{"compound": "Th-Ni-Sn compound ThNiSn", "space_group": "#216", "method": "r²SCAN", "volume of the conventional unit cell [Å³]": 282.5, "number of atoms in the cell": 12}
{"compound": "CdHgS2", "space_group": "P-4m2", "method": "LDA", "volume of the conventional unit cell [Å³]": 98.31, "number of atoms in the cell": 4}
{"compound": "Fe2Sb3Te", "space_group": "#6", "method": "r²SCAN", "volume of the conventional unit cell (Z = 1) [Å³]": 126.5, "volume per atom [Å³]": 21.09}
{"compound": "lutetium indium boride Lu3InB", "space_group": "#221", "method": "r²SCAN", "volume of the conventional unit cell [Å³]": 116.8, "number of atoms in the cell": 5}
{"compound": "BGa3P4", "space_group": "#115", "method": "PET-MAD-S 1.6+D3(BJ) (machine-learned potential)", "volume of the conventional unit cell [Å³]": 140.7, "number of atoms in the cell": 8}
{"compound": "NH4HCO2", "space_group": "Pc", "method": "r2SCAN+rVV10", "volume of the conventional unit cell [Å³]": 150.3, "number of atoms in the cell": 18}
{"compound": "Pd5Au2Sn", "space_group": "I4/mmm", "method": "r2SCAN+rVV10", "volume of the conventional unit cell (16 atoms) [Å³]": 253.6}
{"compound": "PbCd5Se6", "space_group": "C2/m", "method": "SCAN+rVV10", "volume of the conventional unit cell [Å³]": 566.4, "number of atoms in the cell": 24, "volume per atom [Å³]": 23.60}
{"compound": "HfS5SeZr2", "space_group": "#156", "method": "HSE06+D3(BJ)", "volume of the conventional unit cell (9 atoms) [Å³]": 194.2, "volume per atom [Å³]": 21.58}
{"compound": "HgK2SiTe4", "space_group": "#121", "method": "r²SCAN", "volume of the conventional unit cell [Å³]": 540.3, "number of formula units Z": 2, "volume per atom [Å³]": 33.77}
{"compound": "CN2Ti3", "space_group": "#12", "method": "PET-OMat-S (machine-learned potential)", "volume of the conventional unit cell (24 atoms) [Å³]": 235.1}
{"compound": "Er2SiO4Se", "space_group": "Pbcm", "method": "r²SCAN", "volume of the conventional unit cell [Å³]": 436.2, "number of atoms in the cell": 32}